First-principles data

Task: estimate the revPBE result for BaEr2ZnO5 [No. 62].
Answer: low-frequency dielectric constant 24.3
As measured, it has a static permittivity of 16.3 (ceramic, at 9.9 GHz).

Task: estimate the HSE06 with spin-orbit coupling result for LiCa5BiS2F10 [I4mm].
Answer: HSE06 spin-splitting energy ΔE at the CBM 244 meV, HSE06 linear spin-splitting constant α_CBM 3.83 eV Å, Rashba-like share of the spin pattern at the bottom of the conduction band (HSE06 hybrid functional) 50 %, proportion of conduction band edge spin polarization along one axis, HSE06 hybrid functional 100 %, overall proportion of CBM spin polarization along one axis from HSE06 50 % and valley splitting energy at the top of the valence band with the HSE06 hybrid functional 0.000 meV

Task: estimate the r²SCAN result for Rh2AuGa [P4/mmm].
Answer: calculated band gap with SOC 0.00 eV

Q: What does r²SCAN+rVV10 shifted to the HSE06 gap give for Cs2HgPtCl6 [No. 139]?
A: The calculated absorption edge offset above Eg is 0.08 eV, the lowest photon energy with direct absorption coefficient α_dir ≥ 10 μm⁻¹ is 2.53 eV, the α_dir(589 nm) is 0.00 per μm and the maximum theoretical PV efficiency for a 0.5-micrometer-thick absorber (direct absorption only) is 12.5 %.

Task: estimate the r²SCAN+SOC result for electrons in ZrSe2 [P63mc] (remark: The undoped crystal's own electrons and holes change the coefficient by 10 μV/K or more up to 10¹⁸ per cm³ at 600 K and up to 10¹⁹ at 900 K, and the second set's often at heavier doping and lower temperature too. Those values hang on the gap, and on giving electrons and holes the same relaxation time. r2SCAN usually makes a gap too narrow. HSE06 gives these bands a gap of 0.92 eV).
Answer: Seebeck coefficient α for a doping density of 1e+18/cm³ at 600 K -474 uV/K, Seebeck coefficient α for a doping density of 1e+19/cm³ at 600 K -528 uV/K, Seebeck coefficient α for a doping density of 1e+20/cm³ at 600 K -334 uV/K and Seebeck coefficient α for a doping density of 1e+21/cm³ at 600 K -140 uV/K

Task: estimate the r²SCAN+rVV10 with HSE06 band edges result for a Sb antisite on the Al site in GaAlSb2 [No. 160] (in the growth environment that most promotes this defect).
Answer: formation energy for EF in the middle of the band gap 1.55 eV

Q: What does r²SCAN-L give for L12 Pd3Sn [No. 221]?
A: The calculated highest occupied to lowest unoccupied eigenvalue gap is 0.000 eV.

Q: What does HSE06+SOC give for the junction between Al0.875Ga0.125As0.625P0.375 and InxGa1−xAs (x = 0.125) on GaAs(001)?
A: The conduction band discontinuity ΔEc (positive if higher in In0.125Ga0.875As) is -0.147 eV, the valence band discontinuity ΔEv (positive if higher in Al0.875Ga0.125As0.625P0.375) is -0.683 eV, the calculated bandgap of Al0.875Ga0.125As0.625P0.375 is 1.920 eV and the calculated bandgap of In0.125Ga0.875As is 1.089 eV.